Calculated properties

DFT-r2SCAN run on tetragonal UAsSe (space group P4/nmm) (remark: the magnetic order is undecided) finished: total magnetic moment = 2.66 μB/formula unit
DFT-r2SCAN run on IrSb (space group P63/mmc) finished: magnetic moment = 0.00 μB/formula unit
r²SCAN+U run on monoclinic Al₂NiBe₂GeO₈ (space group P2₁/c) finished: total magnetic moment per formula unit = 0.00 μB
r²SCAN+rVV10 run on MgGeSb2 (space group I-42d) finished: net moment = 0.00 μB/formula unit
r²SCAN+D4 run on orthorhombic ZrHfN₂I₂ (space group Pmm2) finished: net magnetic moment = 0.00 μB/formula unit
r²SCAN+U+rVV10 run on monoclinic Cu₁₉O₁₀ (space group P2/m) finished: net magnetic moment = 0.00 μB/formula unit
DFT-r2SCAN run on cubic Al₃Fe₂₀B₆ (space group Fm-3m) finished: total magnetic moment per formula unit = 47.93 μB
DFT-r2SCAN run on rhombohedral Mn₄As₆S₃ (space group R3m) finished: total magnetic moment = 0.00 μB/formula unit